PBEsol+DMFT gives ZrRh2 (Fd-3m) an electronic heat capacity coefficient γ of 8.511 mJ/(mol K²). r²SCAN gives CaAl3 (P63/mmc) an energy above hull of 12 meV/atom, a cohesive energy of 3.47 eV/atom, a states at Fermi level of 0.42 per eV per atom, an unenhanced Sommerfeld coefficient of 4.00 mJ/(mol K²) and a density of 2.47 g/cm³. PBEsol+DMFT gives RhPtAg (P2/m) (m/n superlattice, m = 1, n = 1) an electronic heat capacity coefficient γ of 15.180 mJ/(mol K²). r²SCAN gives ScFe4B4 (P42/n) an energy above hull of 131 meV/atom, a cohesive energy of 5.60 eV/atom, a states at Fermi level of 0.38 per eV per atom, an unenhanced Sommerfeld coefficient of 8.10 mJ/(mol K²) and a density of 5.72 g/cm³. r²SCAN gives Ta4AlC3 MAX phase a specific heat at 300 K of 0.200 J/(g K) and an electrons part of heat capacity of 1.6 J/(mol K). PET-OMAD-S (machine-learned potential) predicts that Sc2O3 (R-3) has a lowest optical phonon at the zone centre (negative if imaginary) of 182.8 cm⁻¹, a mean linear thermal expansion coefficient at 300 K of 7.646 10⁻⁶/K, a mean Grüneisen parameter at 300 K of 1.195, a heat capacity at constant pressure at 300 K of 97.00 J/(mol K) and an entropy at 298.15 K of 83.65 J/(mol K). Experimentally, Sc2O3 (Ia-3) has a linear thermal expansion coefficient of 6.4 10⁻⁶/K (300 K). Experimentally, Sc2O3 (cubic, Ia-3) has a heat capacity of 94 J/(mol K). Experimentally, Sc2O3 (phase not stated) has a standard entropy of 18.4 cal/(mol K) (298.15 K, includes estimated entropy below lowest measured temperature, cryogenic calorimetry). harmonic phonons (r²SCAN, with PBEsol+U's Born charges) gives V2SiO4 (Imma) a ratio of the lowest phonon gap's upper edge to its lower (1 if there is no gap) by r2SCAN of 1.16, a zero-point energy by r2SCAN of 82.6 meV per atom, a vibrational entropy at 298 K by r2SCAN of 101.5 J/(mol K) and a harmonic heat capacity at 298 K by r2SCAN of 120.4 J/(mol K). r²SCAN gives Ni2Pt7 (P-31m) an energy above hull of 0.0 meV/atom, a cohesive energy of 5.55 eV/atom, a states at Fermi level of 0.65 per eV per atom, an unenhanced Sommerfeld coefficient of 13.86 mJ/(mol K²), a density of 18.79 g/cm³ and a formation energy with spin-orbit coupling of -0.079 eV/atom.